Calculated properties

## ScZr2Co2 [P4/mbm]
r2SCAN results
remark: metallic, and in good metals electrons carry most of the heat
bulk over shear modulus: 4.15
longitudinal sound speed: 4.69 km/s
transverse sound speed: 2.00 km/s
mean sound speed: 2.26 km/s
Debye temperature: 258 K
minimum lattice thermal conductivity: 0.71 W/(m K)

## Ti3Mn2Fe [P4/mmm]
r2SCAN results
electrons per atom (filled shells, Ti 3d): 3.0
band centre from the Fermi level (filled shells, Ti 3d): -1.84 eV
electrons per atom (filled shells, Mn 3d): 5.9
band centre from the Fermi level (filled shells, Mn 3d): -1.90 eV
electrons per atom (filled shells, Fe 3d): 6.9
band centre from the Fermi level (filled shells, Fe 3d): -1.91 eV

## Ag2CdGeTeSe3 [Cm], H_i defect
r2SCAN+rVV10 with HSE06 band edges results
transition level above valence band (+1/0): 0.69 eV
transition level below conduction band (+1/0): 0.01 eV

## Li2Cr5(PO4)4 [P-1]
r2SCAN+U results
mean Bader charge (Li): 0.91 e
mean Bader charge (Cr): 1.53 e
mean Bader charge (P): 3.88 e
mean Bader charge (O): -1.56 e

## Li2Ta4O11 [R-3c], holes
HSE06+SOC results
Seebeck coefficient at 600 K (doping 1e+18 per cm³): 724 μV/K
Seebeck coefficient at 600 K (doping 1e+19 per cm³): 526 μV/K
Seebeck coefficient at 600 K (doping 1e+20 per cm³): 333 μV/K
Seebeck coefficient at 600 K (doping 1e+21 per cm³): 169 μV/K

## AlPS4 [I-4]
r2SCAN results
elastic constant (C16): 1.8 GPa

## Hf4Pd15Au [P4/mmm]
r2SCAN results
mean Bader charge (Hf): 1.85 e
mean Bader charge (Pd): -0.48 e
mean Bader charge (Au): -0.23 e

## AgCu2I4 [P-42m], neutral I_i defect, vs. pure elements, 28 atoms/cell
r2SCAN-L results
remark: doubtful: it includes the strain energy of another functional's geometry
defect formation energy: 0.92 eV

## C7H6Cl4N2O2 [Cc], under an applied pressure of 2 GPa
rVV10 results
remark: doubtful: two programs disagree under rVV10
hole mass (harmonic mean over directions): 5.219 m_e

## Pd3Ag2 [R-3m]
r2SCAN results
elastic constant (C11): 234 GPa
elastic constant (C12): 113 GPa
elastic constant (C13): 98.8 GPa
elastic constant (C33): 241 GPa
elastic constant (C44): 38.4 GPa
elastic constant (C14): -19.5 GPa

## RbYS2 (10-14) with a CuAl (11-2) overlayer
r2SCAN+rVV10 results
remark: this method failed a lab check: work of separation
work of separation: 0.879 J/m²

## RbCoOsP2 [I-4m2]
r2SCAN results
colour CIELAB (L*): 72
colour CIELAB (a*): -5
colour CIELAB (b*): 3
colour CIELAB (C*): 5

## orthorhombic CaSnO3 (100) with a Co2FeAl (110) overlayer, fit 3
r2SCAN+rVV10 results
shortest distance across: 1.85 Å
interface dipole: 0.630 eV

## Hf2N2Se [P63/mmc], V_N defect
DD-RSH-CAM results
remark: further charges may be stable
transition level above valence band (+3/+2): 0.29 eV
transition level below conduction band (+3/+2): 1.26 eV
transition level above valence band (+2/+1): 0.44 eV
transition level below conduction band (+2/+1): 1.11 eV
transition level above valence band (+1/0): 1.54 eV
transition level below conduction band (+1/0): 0.01 eV

## I41/amd Sn(110) on P42/nmc ZrO2(100), fit 2
r2SCAN+rVV10 results
shortest distance across: 2.21 Å
interface dipole: 1.34 eV

## Fd-3m LaRu2(111) on Pnma BaCl2(001)
r2SCAN+rVV10 results
remark: this method failed a lab check: work of separation
work of separation: 0.78 J/m²

## PbZrO4 [I41md]
r2SCAN results
shear modulus: 72.3 GPa
Young's modulus: 191 GPa
Poisson ratio: 0.32
density: 7.45 g/cm³
hydrostatic bulk modulus: 175 GPa
universal anisotropy index: 2.0

## CaRuIrGa2 [P4/nmm]
r2SCAN results
field gradient Vzz (Ca): 1.02 ×10²¹ V/m²
field gradient's asymmetry (Ca): 0.00
quadrupole coupling size (Ca): 1.00 MHz
highest NQR line (Ca): 0.215 MHz
field gradient's asymmetry (Ru): 0.00

## Y2Ag3 [I4/mmm]
r2SCAN results
colour CIELAB (L*): 73
colour CIELAB (a*): 4
colour CIELAB (b*): 6
colour CIELAB (C*): 7

## huntite-type NdGa3(BO3)4, Si_Ga defect, at the allowed chemical potentials that minimize its formation energy
r2SCAN with HSE06 band edges results
formation energy with Fermi level in mid gap: 1.08 eV

## AgSbTe [C2/m]
r2SCAN+rVV10 results
mean interband ε2 from 800 to 2500 nm: 14

## amorphous Si2N2O, interstitial C
HSE06 results
remark: this method missed its lab check in oxides; a learned potential made the glass; only 2 of 6 sites gave a value
standard deviation over sites of the vertical level above valence band (charge 0 to +1): 0.26 eV

## Hf3CoNi2 [P4/mmm]
r2SCAN results
resistivity times mean free path along worst axis: 15.9 ×10⁻¹⁶ Ω m²
spin polarisation of current: 31 %

## orthopyroxene MgGeO3
r2SCAN results
bulk over shear modulus: 1.80
longitudinal sound speed: 6.94 km/s
transverse sound speed: 3.92 km/s
mean sound speed: 4.36 km/s
Debye temperature: 579 K
minimum lattice thermal conductivity: 1.6 W/(m K)
measured: MgGeO3 (ilmenite structure, R-3): longitudinal speed of sound = 7.97 km/s (polycrystal), transverse speed of sound = 4.21 km/s (polycrystal)